Computed values

Q: What does r²SCAN+rVV10 give for Co2TaS3 (P21/m)?
A: The distance to the convex hull is 173 meV atom⁻¹, the cohesion energy is 5.24 eV per atom, the DOS at the Fermi level is 0.03 per eV per atom, the band value of the electronic specific heat coefficient is 0.42 mJ/(mol K²), the density ρ is 6.25 g/cm^3 and the formation energy with SOC is -0.648 eV per atom.